Simulation summary

Formula, Symmetry, Case, Method, Remark, "min(HER margin, OER margin) at pH = 7 (G0W0, lowest-energy facet) [eV]"
Cd1 Rb2 Se4 Si1, #121, (110) slab, band alignment in G0W0 (on r2SCAN's bands), about 1.7 eV more on a face of like energy, -0.62